| crystal | space group | theory | Pugh's ratio B/G | longitudinal wave speed c_L [km/s] | sound velocity v_T (shear mode) [km/s] | average elastic wave velocity v_m [km/s] | Debye characteristic temperature [K] | minimum lattice thermal conductivity [W/m·K] |
|---|---|---|---|---|---|---|---|---|
| Sr₂LaTaO₆ | C2/m, No. 12 | r2SCAN | 2.78 | 5.54 | 2.74 | 3.07 | 369 | 1.0 |